{"formula": "MoF3", "sg": "R-3c", "xc": "r2SCAN+U", "stiffness matrix element C11 [GPa]": 44.2, "stiffness matrix element C12 [GPa]": 1.2, "stiffness matrix element C13 [GPa]": 26.7, "stiffness matrix element C33 [GPa]": 64.0, "stiffness matrix element C44 [GPa]": 40.4, "stiffness matrix element C14 [GPa]": -20.0}
{"formula": "La2IrPd3Ga4", "sg": "No. 115", "xc": "r2SCAN", "stiffness matrix element C11 [GPa]": 156, "stiffness matrix element C12 [GPa]": 81.7, "stiffness matrix element C13 [GPa]": 104, "stiffness matrix element C33 [GPa]": 146, "stiffness matrix element C44 [GPa]": 38.6, "stiffness matrix element C66 [GPa]": 15.7}